{"formula": "Zn4InGaO7", "sg": "P63/mmc", "case": "-3.6% biaxial strain in the (11-20) plane, other dimensions held", "xc": "r²SCAN", "remark": "without LO-TO splitting", "highest optical phonon frequency at Γ [cm^-1]": 715}
{"formula": "LaTi4N6", "sg": "Cmcm, orthorhombic", "xc": "r²SCAN", "real part ε1 of the complex permittivity for 633 nm light": 12, "imaginary permittivity ε″ at 633 nm": 2.5}
{"formula": "UNi5Si3", "sg": "P4/mmm, tetragonal", "xc": "WC", "average DOS within approximately ±0.2 eV of the Fermi level [states/eV per atom]": 1.669, "maximum site-projected spin moment [Bohr magnetons]": 0.000}
{"formula": "amorphous Ta28.57O71.43", "case": "tantalum-site lanthanum, averaged over sites", "xc": "HSE", "remark": "this method missed its lab check; a learned potential made the glass", "vertical CTL (-1 → -2) vs. VBM [eV]": 3.35, "vertical transition level (-1 → -2), depth below the conduction band minimum [eV]": 1.53}
{"formula": "CaAlLaAg", "sg": "P4mm, tetragonal", "xc": "PET-OMat-S (machine-learned potential)", "C44 [GPa]": 27.13, "νH": 0.298, "isotropic aggregate VP [km/s]": 3.710, "transverse wave speed cT in a polycrystalline solid [km/s]": 1.991, "Debye temperature from elastic wave velocities [K]": 221.4}
{"formula": "ScCo4Zn", "sg": "F-43m", "xc": "r²SCAN", "relative change in magnetic moment per unit volumetric strain, (dM/M)/(dV/V)": 0.83, "bulk modulus of elasticity [GPa]": 153}
{"formula": "AlAsS4", "sg": "P222, orthorhombic", "xc": "r2SCAN+rVV10", "calculated smallest valence-to-conduction band separation at the same k-point [eV]": 2.21}
{"formula": "Hf2MoO6", "sg": "P-1", "case": "(010) surface, ending in Hf over O, from the bulk band edges", "xc": "r2SCAN+U", "surface ionization potential [eV]": 6.38}
{"formula": "CuAlTeSe", "sg": "I212121, orthorhombic", "xc": "r²SCAN", "mean atomic volume [Å^3/atom]": 24.4}
{"formula": "Ti10VBi5", "sg": "I422, tetragonal", "xc": "r²SCAN", "compression modulus [GPa]": 95}
{"formula": "(1 0 1) BaCaSn surface", "sg": "Pnma, orthorhombic", "xc": "r²SCAN", "surface ionization potential [eV]": 2.56}
{"formula": "TiInBr6", "sg": "R-3, rhombohedral", "xc": "HSE", "average DOS within approximately ±0.2 eV of the Fermi level [states/eV per atom]": 0.235, "arithmetic mean of the Voigt and Reuss shear moduli [GPa]": 14.84, "isotropic Young's modulus in the Voigt–Reuss–Hill (VRH) scheme [GPa]": 35.02, "C11 [GPa]": 32.83, "C12 [GPa]": 3.26, "C13 [GPa]": 13.33}